DFT results

InBiNi2O6 (R3) was studied in CHGNet 0.3.0 (machine-learned potential), where its cell volume V (hexagonal axes, Z = 3) equals 359.8 Å³.
HfTi3O8 (C222) was studied in r2SCAN meta-GGA, where its cell volume V equals 289.2 Å³ and its number of formula units Z equals 2.
GaSb3Se4Te2 (#160) was studied in r²SCAN+rVV10, where its cell volume V (hexagonal axes, Z = 3) equals 822.9 Å³.
Within r2SCAN meta-GGA, Co3Cr3Se8 (#166) is found to have a cell volume V (hexagonal axes, 42 atoms) of 831.2 Å³.
Within r2SCAN meta-GGA, Y7Fe16Co6 (#225) is found to have a cell volume V (Z = 4) of 1814 Å³ and a volume per atom of 15.64 Å³.
K2RuO2 (P-42m) was studied in r2SCAN meta-GGA, where its cell volume V equals 256.9 Å³ and its number of formula units Z equals 2.
Within PET-OMAD-S (machine-learned potential), CuGaSe2 (Pmn21) is found to have a cell volume V (8 atoms) of 173.6 Å³.
ZrRh (Pnma) was studied in r2SCAN meta-GGA, where its cell volume V (Z = 4) equals 144.7 Å³.
Within r²SCAN+rVV10, BaCuN (#131) is found to have a cell volume V of 115.3 Å³ and a number of formula units Z of 2.
Within r²SCAN+U, Cu3FeRh4O9 (#1) is found to have a cell volume V (17 atoms) of 199.4 Å³.
Within r2SCAN meta-GGA, La2AgAu3Al4 (#115) is found to have a cell volume V of 208.7 Å³ and a number of atoms in the cell of 10.
Within r2SCAN meta-GGA, MgLa4Ag2Zn (R-3m) is found to have a cell volume V (hexagonal axes) of 680.0 Å³ and a number of formula units Z of 3.
Within r2SCAN meta-GGA, CaPd5C3 (#147) is found to have a cell volume V of 1016 Å³ and a number of formula units Z of 8.
α-Sr3(PO4)2 (R-3m) was studied in revTPSS, where its cell volume V (hexagonal axes, Z = 3) equals 500.4 Å³.
Within DFT (PBEsol), Ga5N2As2Sb (#160) is found to have a cell volume V (hexagonal axes) of 567.0 Å³ and a number of formula units Z of 3.
Within DFT (PBEsol), BeInAlTeSe3 (#1) is found to have a cell volume V (Z = 1) of 176.5 Å³.